Formula & Symmetry & Case & Functional & Result & experimental value \\
\hline
rhombohedral ScGa$_{2}$Al$_{2}$N$_{5}$ & R3m, No. 160 & biaxially strained by +1% in the (0001) plane & HSE & wavenumber of the lowest-lying optical phonon at the Brillouin zone centre (negative if imaginary) 71.51 cm^-1 & - \\
β-HgS & F-43m & +1% biaxial strain in the (001) plane & PET-OMAD-S+D3(BJ) (machine-learned potential) & wavenumber of the lowest-lying optical phonon at the Brillouin zone centre (negative if imaginary) 175.6 cm^-1 & - \\
SiGe7 & P-4m2 & -3% uniaxial strain along [110] & Tersoff (force field) & wavenumber of the lowest-lying optical phonon at the Brillouin zone centre (negative if imaginary) 99.30 cm^-1 & - \\
InAl2P2Sb & Cm & +2.4% uniaxial strain along [100] & r²SCAN & wavenumber of the lowest-lying optical phonon at the Brillouin zone centre (negative if imaginary) 73.46 cm^-1; isotropic average of the lattice thermal conductivity tensor at room temperature 21.81 W/m·K; mean κ$_{lat}$ of the monoisotopic crystal at room temperature 21.98 W/m·K & - \\
orthorhombic lead orthogermanate & Pnma, No. 62 & - & SevenNet-0 (machine-learned potential) & wavenumber of the lowest-lying optical phonon at the Brillouin zone centre (negative if imaginary) -71.95 cm^-1 & - \\
tetragonal ordered Mg$_{0.6}$Zn$_{0.4}$O & I4/mmm, No. 139 & +5.4% [001]/[100] shear strain & GGA-PBEsol & wavenumber of the lowest-lying optical phonon at the Brillouin zone centre (negative if imaginary) 116.0 cm^-1; isotropic average of the lattice thermal conductivity tensor at room temperature 11.39 W/m·K; lattice contribution to the thermal conductivity normal to the c axis at room temperature 12.49 W/m·K; mean κ$_{lat}$ of the monoisotopic crystal at room temperature 11.61 W/m·K & - \\
trigonal SrMgO$_{2}$ & P3$_{1}$21, No. 152 & keeping the BaMgO$_{2}$ lattice & SevenNet-0 (machine-learned potential) & wavenumber of the lowest-lying optical phonon at the Brillouin zone centre (negative if imaginary) 53.36 cm^-1 & - \\
wurtzite magnesium telluride & - & biaxially strained by -0.75% in the (0001) plane & PET-OMAD-S+D3(BJ) (machine-learned potential) & wavenumber of the lowest-lying optical phonon at the Brillouin zone centre (negative if imaginary) 27.77 cm^-1; isotropic average of the lattice thermal conductivity tensor at room temperature 6.119 W/m·K; lattice contribution to the thermal conductivity normal to the c axis at room temperature 5.691 W/m·K; κ$_{L}$ along the c axis at room temperature 6.973 W/m·K; mean κ$_{lat}$ of the monoisotopic crystal at room temperature 6.311 W/m·K & - \\
Lu2AuO2 & I4/mmm & - & GGA-PBEsol & wavenumber of the lowest-lying optical phonon at the Brillouin zone centre (negative if imaginary) 50.47 cm^-1; basal-plane ρ$_{e}$-ph at room temperature 12.59 micro-ohm cm; phonon contribution to the c-axis resistivity at room temperature 767.2 micro-ohm cm; EPC constant λ 0.344; electron mean free path (EMFP) at room temperature 11.35 nm & - \\
MgAg2SnSe4 & I-42m & - & GGA-PBEsol & wavenumber of the lowest-lying optical phonon at the Brillouin zone centre (negative if imaginary) 30.18 cm^-1; isotropic average of the lattice thermal conductivity tensor at room temperature 0.695 W/m·K; lattice contribution to the thermal conductivity normal to the c axis at room temperature 0.768 W/m·K; κ$_{L}$ along the c axis at room temperature 0.549 W/m·K; mean κ$_{lat}$ of the monoisotopic crystal at room temperature 0.698 W/m·K & - \\
monoclinic TaAsO & P2$_{1}$/c, No. 14 & - & GGA-PBEsol & wavenumber of the lowest-lying optical phonon at the Brillouin zone centre (negative if imaginary) 76.31 cm^-1 & - \\
BaSrBiVO6 & R3 & on the lattice of BaSrBiSbO6 & GGA-PBEsol & wavenumber of the lowest-lying optical phonon at the Brillouin zone centre (negative if imaginary) 90.78 cm^-1 & - \\
monoclinic TaRuSi & P2$_{1}$/m, No. 11 & - & GGA-PBEsol & wavenumber of the lowest-lying optical phonon at the Brillouin zone centre (negative if imaginary) 78.37 cm^-1 & - \\
rhombohedral SrZnC$_{2}$O$_{6}$ & R$\bar{3}$, No. 148 & biaxially strained by -0.75% in the (10$\bar{1}$0) plane & r²SCAN & wavenumber of the lowest-lying optical phonon at the Brillouin zone centre (negative if imaginary) 74.09 cm^-1; average ε$_{∞}$ 2.853; polarization-averaged long-wavelength refractive index 1.689 & - \\
tetragonal Cd$_{4}$SnS$_{5}$ & I4/mmm, No. 139 & at p = 2 GPa & GGA-PBEsol & wavenumber of the lowest-lying optical phonon at the Brillouin zone centre (negative if imaginary) 40.83 cm^-1 & - \\
rhombohedral thallium bismuth selenide & R3m, No. 160 & - & GGA-PBEsol & wavenumber of the lowest-lying optical phonon at the Brillouin zone centre (negative if imaginary) 43.45 cm^-1 & - \\
rhombohedral Y$_{2}$SnS & R$\bar{3}$m, No. 166 & - & GGA-PBEsol & wavenumber of the lowest-lying optical phonon at the Brillouin zone centre (negative if imaginary) 97.85 cm^-1 & - \\
orthorhombic PbSnS$_{2}$ & Amm2, No. 38 & - & rVV10 & wavenumber of the lowest-lying optical phonon at the Brillouin zone centre (negative if imaginary) -78.96 cm^-1 & - \\
Cd2Hg3S3Se2 & Imm2 & -1.2% biaxial strain in the (001) plane & GGA-PBEsol & wavenumber of the lowest-lying optical phonon at the Brillouin zone centre (negative if imaginary) 20.92 cm^-1 & - \\
ZrSn2S2Se4 & P3m1 & - & rVV10 & wavenumber of the lowest-lying optical phonon at the Brillouin zone centre (negative if imaginary) 19.82 cm^-1 & - \\
trigonal Sr$_{3}$Se$_{2}$Te & P$\bar{3}$m1, No. 164 & - & r²SCAN & wavenumber of the lowest-lying optical phonon at the Brillouin zone centre (negative if imaginary) 70.85 cm^-1; isotropic average of the lattice thermal conductivity tensor at room temperature 7.221 W/m·K; lattice contribution to the thermal conductivity normal to the c axis at room temperature 7.100 W/m·K; κ$_{L}$ along the c axis at room temperature 7.464 W/m·K; mean κ$_{lat}$ of the monoisotopic crystal at room temperature 7.505 W/m·K & - \\
beta-beryllium oxide & - & biaxially strained by +4.5% in the (110) plane & GGA-PBEsol & wavenumber of the lowest-lying optical phonon at the Brillouin zone centre (negative if imaginary) 194.2 cm^-1; average ε$_{∞}$ 3.087; polarization-averaged long-wavelength refractive index 1.757 & unstrained BeO (P63mc): electronic permittivity 2.95 (square of refractive index); unstrained BeO (hexagonal, P63mc): refractive index 1.72 (at 589 nm) \\
orthorhombic ordered Sn$_{0.2}$Ge$_{0.4}$Si$_{0.4}$ & Imm2, No. 44 & - & GGA-PBEsol & wavenumber of the lowest-lying optical phonon at the Brillouin zone centre (negative if imaginary) 50.62 cm^-1 & - \\
rhombohedral scandium aluminate & R$\bar{3}$, No. 148 & - & PET-OMat-S (machine-learned potential) & wavenumber of the lowest-lying optical phonon at the Brillouin zone centre (negative if imaginary) 226.4 cm^-1; isotropic average of the lattice thermal conductivity tensor at room temperature 12.50 W/m·K; lattice contribution to the thermal conductivity normal to the c axis at room temperature 12.64 W/m·K; κ$_{L}$ along the c axis at room temperature 12.21 W/m·K; mean κ$_{lat}$ of the monoisotopic crystal at room temperature 12.51 W/m·K & - \\